Computed values

Formula, Symmetry, System, Method, Remark, Result
RbLiOsCl6, "P312, no. 149", -, r2SCAN+rVV10, -, E_above_hull 61 meV atom⁻¹; cohesive energy 3.46 eV atom⁻¹; density 3.30 g cm⁻³; formation energy with SOC -1.366 eV atom⁻¹
Ca5Si2N6, C2/m, "Si vacancy, site 4i at 0.33 0 0.43, in the growth that favours it most", r2SCAN with HSE06 band edges, -, defect formation energy of the +4 charge state for E_F at the valence band edge 1.52 eV; defect formation energy of the +2 charge state for E_F at the valence band edge 1.05 eV; defect formation energy of the +1 charge state for E_F at the valence band edge 2.53 eV; defect formation energy of the -1 charge state for E_F at the valence band edge 5.94 eV; defect formation energy of the -2 charge state for E_F at the valence band edge 7.90 eV; defect formation energy of the -3 charge state for E_F at the valence band edge 9.23 eV
Ca2CrSbO6, "P2_1/m, no. 11", -, r2SCAN+U, -, E_above_hull 29 meV atom⁻¹; density 5.05 g cm⁻³; formation energy with SOC -2.606 eV atom⁻¹
Ca3TeO6, "R3, no. 146", -, r²SCAN, -, valence-band hole effective mass within the ab plane 4.0 mₑ; effective hole mass along the crystallographic c axis 10 mₑ
RbCeSn2Br8, "P-1, no. 2", -, r2SCAN+U, -, mean Rb Bader volume 29.2 Å^3; mean Ce Bader volume 21.5 Å^3; mean Sn Bader volume 27.1 Å^3; mean Br Bader volume 42.2 Å^3
Cd4ZnS4Se, "R3m, no. 160", -, PBEsol+U, -, calculated VBM–CBM gap 1.03 eV
W8Mo, "I4/mmm, no. 139", "neutral nitrogen in an interstitial position (N_i), 27-atom supercell, W-rich conditions", PET-OMAD-S (machine-learned potential), -, formation energy E_f 0.65 eV
ordered Si0.5Ge0.5, -, "interstitial tungsten (W_i) diffusion, ordered zinc-blende, q = 0", CCSD(T) embedded in RPA+, "At the highest saddle the closed shell isn't the lowest electronic state; If the spin changes on the way, to 2 unpaired electrons, the barrier in r2SCAN could be as low as 2.16 eV; If the spin changes on the way, to 2 unpaired electrons, the barrier in HSE06 could be as low as 2.18 eV; If the spin changes on the way, to 4 unpaired electrons, the barrier in r2SCAN in the smaller cell could be as low as 2.20 eV; HSE06's own value at that k-point differs by 0.33 eV from that with the cell's usual sampling, so the defect's levels disperse or its state differs; The region's orbitals weren't clearly set apart from the rest in both structures, so the two regions may not be alike; The program warned of embedding_orbital_count_uncertain", 3D migration barrier 2.54 eV